First-principles data

## CsScRu(CN)6 [F-43m]
r²SCAN results
magnetic moment: 0.00 μ_B/atom

## In4Ti3Br12 [Cm, #8]
r2SCAN+U+rVV10 results
magnetic moment: 0.00 μ_B/atom